Computed values

## tetragonal Au₂Cu₂Pd [I4/mmm]
DFT-r2SCAN results
net magnetic moment μ: 0.0 μ_B/atom

## orthorhombic Pt₅Mg₃O₁₂ [Cmmm]
DFT-r2SCAN results
net magnetic moment μ: 0.0 μ_B/atom